Computed values

Task: estimate the DFT-r2SCAN result for monoclinic YP3O9 (Cc).
Answer: maximum Pockels coefficient r_max 0.98 pm/V, maximum electro-optic figure of merit n³r 3.68 pm/V and maximum electro-optic figure of merit n³r/ε (ε along the field) 0.65 pm/V